First-principles data

With r²SCAN, we obtain for ScHfIn$_{2}$ in Cmmm a calculated band gap in the presence of spin-orbit coupling of 0.00 eV. With LDA, we obtain for fluorine in Fmmm a calculated band gap of 2.5 eV. Calculations on Sc$_{3}$IrO$_{6}$ in R$\bar{3}$ (under biaxial strain of +1% in the (0001) plane) with vdW-DF yield a calculated band gap of 2.1 eV. With r²SCAN, we obtain for HfFeCoB2 in I-4m2 a zz component of the Hf electric-field-gradient tensor in its principal axis system of -8.27 ×10²¹ V/m², a quadrupole asymmetry parameter for hafnium of 0.00, a magnitude of the Hf quadrupole coupling constant of 674 MHz, a highest ν$_{NQR}$(Hf) of 144 MHz, a zz component of the Fe electric-field-gradient tensor in its principal axis system of -1.71 ×10²¹ V/m² and a quadrupole asymmetry parameter for iron of 0.00. With r²SCAN, we obtain for AlSiP in P3m1 an ordinary refractive index of 2.989 and a n$_{c}$ of 2.992. Calculations on barium monogermanide in Cmcm with r2SCAN+SOC (remark: The undoped crystal's own electrons and holes change the coefficient by 10 μV/K or more up to 10²⁰ per cm³ at 300 K, up to 10²¹ at 600 K and up to 10²¹ at 900 K, and the second set's often at heavier doping and lower temperature too. Those values, of which some even have their sign reversed, hang on the overlap, and on giving electrons and holes the same relaxation time. r2SCAN can close a real gap. HSE06 gives these bands no gap) yield an intrinsic Seebeck coefficient along the c axis at 300 K of -4 μV/K, an intrinsic Seebeck coefficient along the c axis at 600 K of -5 μV/K and an intrinsic Seebeck coefficient along the c axis at 900 K of -8 μV/K. With r2SCAN+SOC, we obtain for free carriers (electrons) in sulvanite-type copper vanadium telluride (remark: The undoped crystal's own electrons and holes change the coefficient by 10 μV/K or more up to 10¹⁹ per cm³ at 600 K and up to 10²⁰ at 900 K, and the second set's often at heavier doping and lower temperature too. Those values, of which some even have their sign reversed, hang on the gap, and on giving electrons and holes the same relaxation time. r2SCAN usually makes a gap too narrow. HSE06 gives these bands a gap of 1.00 eV) a Seebeck coefficient S at T = 600 K and doping concentration 1e+18 cm⁻³ of -114 μV/K, a Seebeck coefficient S at T = 600 K and doping concentration 1e+19 cm⁻³ of -596 μV/K, a Seebeck coefficient S at T = 600 K and doping concentration 1e+20 cm⁻³ of -416 μV/K and a Seebeck coefficient S at T = 600 K and doping concentration 1e+21 cm⁻³ of -221 μV/K. With rVV10, we obtain for CdGe$_{2}$Br$_{6}$ in C2/m a lowest Γ-point phonon frequency excluding acoustic modes (imaginary reported as negative) of 35.61 1/cm. Calculations on CuWO4 in P-1 with r²SCAN yield an elastic modulus c$_{24}$ of -8.3 GPa, an elastic modulus c$_{25}$ of -6.5 GPa, an elastic modulus c$_{26}$ of -60.1 GPa, an elastic modulus c$_{34}$ of 4.7 GPa, an elastic modulus c$_{35}$ of -9.1 GPa and an elastic modulus c$_{36}$ of -27.3 GPa. With r2SCAN+rVV10, we obtain for Sr3SnN in Pm-3m a real part ε$_{1}$ of the complex permittivity for 633 nm light of 4.3 and an Im(ε) at 633 nm of 1.3. Calculations on C$_{5}$H$_{9}$NO$_{2}$ in P2$_{1}$2$_{1}$2$_{1}$ with r2SCAN+rVV10 yield a ⟨q$_{Bader}$⟩(C) of 0.49 e, a ⟨q$_{Bader}$⟩(H) of 0.14 e, a ⟨q$_{Bader}$⟩(O) of -1.19 e and a ⟨q$_{Bader}$⟩(N) of -1.37 e. Calculations on LaFeNi in Imma with r²SCAN yield a d ln μ/d ln V of the magnetic moment μ of 0.85 and an inverse volume compressibility of 85.5 GPa. Calculations on Co3Ge2 in P-6m2 with r²SCAN yield a reflectance at a wavelength of 450 nm of 48 %, a reflectance at a wavelength of 550 nm of 51 %, a reflectance at a wavelength of 633 nm of 52 % and a reflectance at a wavelength of 650 nm of 53 %. With r²SCAN, we obtain for Y2Si3 in Cmcm a shear modulus of 53.2 GPa, an elastic modulus of 134 GPa, a Poisson ratio of 0.26, a mass density of 4.35 g/cm^3, an inverse volume compressibility of 93.1 GPa and a universal anisotropy factor A$_{U}$ of 0.64. Calculations on interstitial Li in Lu2Ru2O7 in Fd-3m with r²SCAN yield a change in cell volume induced by one extra lithium atom of 5.0 Å^3 and a Δμ$_{tot}$ of the cell upon incorporation of a single Li atom of 0.05 μ_B. Calculations on Sc$_{2}$Co$_{2}$Ni$_{15}$ in R$\bar{3}$m with r²SCAN yield a volume magnetization μ$_{0M}$ of 0.58 T and a spin polarisation at the Fermi level of -68 %.